DFT results

We ran DFT (r2SCAN) on FrScO2 (P63/mmc) and found that its crystal density is 7.329 g/cm3, its mean nearest-neighbor separation is 2.430 angstrom, its unit-cell edge length a is 3.393 angstrom, its lattice parameter c is 13.64 angstrom and its avg. NN distance at the Sc site (6 neighbors) is 2.213 angstrom.
When PdSbSr (P-6m2) is calculated with r2SCAN+rVV10, the crystal density is 6.52 g/cm3, the energy above the convex hull of competing phases is -28 meV per atom, the cohesive energy per atom is 4.04 eV atom⁻¹ and the Fermi-level density of states is 0.49 per eV per atom.
When Ni2RhTi (I4/mmm) is calculated with DFT (r2SCAN), the crystal density is 8.975 g/cm3, the mean nearest-neighbor separation is 2.553 angstrom, the unit-cell edge length a is 3.610 angstrom, the lattice parameter c is 7.612 angstrom and the avg. NN distance at the Ni site (12 neighbors) is 2.600 angstrom.
We ran r2SCAN+rVV10 on La2O5Sn (Pccn) and found that its crystal density is 7.16 g/cm3, its energy above the convex hull of competing phases is 40 meV per atom and its cohesive energy per atom is 6.38 eV atom⁻¹.
We ran DFT (PBEsol) on AlPtSc (P-62m) and found that its crystal density is 8.58 g/cm3, its energy above the convex hull of competing phases is 24 meV per atom and its Fermi-level density of states is 0.77 per eV per atom.
Experiment gives CuAlSe2 (chalcopyrite, I-42d) a density of 4.7 g/cm³. We ran r2SCAN+D3(BJ) on copper aluminum diselenide (P42/m) and found that its crystal density is 4.151 g/cm3, its mean nearest-neighbor separation is 2.300 angstrom, its unit-cell edge length a is 5.716 angstrom, its lattice parameter c is 6.085 angstrom and its shortest interatomic distance involving Cu is 2.260 angstrom.
When CdMgSb4 (C2) is calculated with r2SCAN+rVV10, the crystal density is 5.56 g/cm3, the energy above the convex hull of competing phases is 28 meV per atom and the cohesive energy per atom is 2.52 eV atom⁻¹.
When Al2DyPd (Cmcm) is calculated with DFT (PBEsol), the crystal density is 7.199 g/cm3, the mean nearest-neighbor separation is 2.637 angstrom, the unit-cell edge length a is 4.293 angstrom, the unit-cell parameter b is 9.979 angstrom, the lattice parameter c is 6.954 angstrom and the avg. NN distance at the Pd site (9 neighbors) is 2.733 angstrom.
When melt-quenched amorphous Al2O3-HfO2-Nb2O5 (34.7 mol% HfO2 and 17.4 mol% Nb2O5, balance Al2O3) is calculated with r2SCAN+rVV10 (remark: a learned potential made the glass), the mass per unit volume is 5.144 g/cm3, the Young's modulus (Y) is 142.453 GPa, the mean cation coordination number is 5.274, the mean bond length ⟨d⟩ is 1.927 angstrom and the energy of formation from the elements is -3.234 eV atom⁻¹.
When Ge5Nb (P-1) (treated as non-magnetic) is calculated with DFT (r2SCAN), the crystal density is 6.31 g/cm3, the cohesive energy per atom is 4.35 eV atom⁻¹ and the Fermi-level density of states is 0.10 per eV per atom.
We ran DFT (r2SCAN) on CoGe6Ho2 (Cmce) and found that its crystal density is 8.18 g/cm3, its energy above the convex hull of competing phases is -23 meV per atom and its Fermi-level density of states is 0.30 per eV per atom.
We ran r2SCAN+U on CuMg20MnO24 (P2/m) and found that its crystal density is 3.71 g/cm3 and its energy above the convex hull of competing phases is 23 meV per atom.
We ran r2SCAN+rVV10 on melt-quenched amorphous ZnO-In2O3-SiO2-SnO2 (26.9 mol% SiO2, 17 mol% In2O3 and 8.2 mol% SnO2, balance ZnO) (remark: a learned potential made the glass) and found that its mass per unit volume is 5.286 g/cm3, its Young's modulus (Y) is 95.311 GPa, its mean cation coordination number is 4.722, its mean bond length ⟨d⟩ is 1.983 angstrom and its energy of formation from the elements is -2.032 eV atom⁻¹.
When O2PbZr3 (P63/mmc) is calculated with r2SCAN+rVV10, the crystal density is 7.66 g/cm3, the energy above the convex hull of competing phases is 247 meV per atom, the cohesive energy per atom is 6.33 eV atom⁻¹ and the Fermi-level density of states is 0.49 per eV per atom.
When Gd3Na2O20VW4 (I-4) is calculated with DFT (r2SCAN), the crystal density is 7.05 g/cm3, the energy above the convex hull of competing phases is 23 meV per atom and the cohesive energy per atom is 6.39 eV atom⁻¹.
When melt-quenched amorphous Al2O3/Y2O3-doped SiO2 (9.9 mol% Al2O3 and 6.4 mol% Y2O3) is calculated with a learned potential, the density (d) is 2.575 g/cm3, the total atom concentration is 68.924 atoms/nm³ and the mean cation coordination number is 4.269.
As measured, AsTeU (I4/mmm) has a density of 9.836 g/cm³ (UGeTe type, X-ray diffraction) and a = 4.148, c = 17.254 Å. When AsTeU (I4/mmm) is calculated with DFT (PBEsol), the crystal density is 10.35 g/cm3, the mean nearest-neighbor separation is 2.945 angstrom, the unit-cell edge length a is 4.101 angstrom, the lattice parameter c is 16.81 angstrom and the avg. NN distance at the As site (8 neighbors) is 2.880 angstrom.
As measured, BaTe (Fm-3m) has a density of 5.13 g/cm³ (298 K) and a cohesive energy of 707 kJ/mol (heats of formation). When barium telluride (P63/mmc) is calculated with r2SCAN+rVV10, the crystal density is 5.10 g/cm3, the energy above the convex hull of competing phases is 40 meV per atom and the cohesive energy per atom is 4.44 eV atom⁻¹.
When As3B5NP (Imm2) is calculated with hybrid DFT (HSE06), the crystal density is 4.683 g/cm3, the mean nearest-neighbor separation is 1.928 angstrom, the unit-cell edge length a is 3.193 angstrom, the unit-cell parameter b is 3.193 angstrom, the lattice parameter c is 22.52 angstrom and the average distance from the B site to its first coordination shell is 1.944 angstrom.
We ran DFT (r2SCAN) on MoWB (P4/nbm) (2 + 2 superlattice) and found that its crystal density is 13.18 g/cm3, its mean nearest-neighbor separation is 2.372 angstrom, its unit-cell edge length a is 5.547 angstrom, its lattice parameter c is 9.520 angstrom, its average distance between W and its 15 nearest neighbours is 2.757 angstrom and its average distance between Mo and its 15 nearest neighbours is 2.757 angstrom.
We ran DFT (r2SCAN) on In5SnSr6 (Cmmm) and found that its crystal density is 5.06 g/cm3.
We ran DFT (PBEsol) on Al2InPd5 (I4/mmm) and found that its crystal density is 9.81 g/cm3, its energy above the convex hull of competing phases is 13 meV per atom and its Fermi-level density of states is 0.37 per eV per atom.
When melt-quenched amorphous Se69As31 is calculated with r2SCAN+rVV10 (remark: a learned potential made the glass), the volumetric mass density is 4.39 g/cm3.
Experimentally, Ni (fcc, Fm-3m) has a density of 8.9 g/cm³ (298 K). When nickel (Pm-3n) is calculated with DFT (r2SCAN), the crystal density is 9.072 g/cm3, the mean nearest-neighbor separation is 2.272 angstrom, the unit-cell edge length a is 4.413 angstrom and the average distance from the Ni site to its first coordination shell is 2.543 angstrom.